DFT results

Compound, Space group, Functional, Cell volume per atom [Å³ per atom]
Ga2SiTe, P-3m1, r2SCAN+rVV10, 25.5
Sc4NiPt5, C2/m, r2SCAN meta-GGA, 17.3
Zr2PdPt3Si4, #115, r2SCAN meta-GGA, 16.2
Na2HPO3, P21/c, r2SCAN meta-GGA, 11.9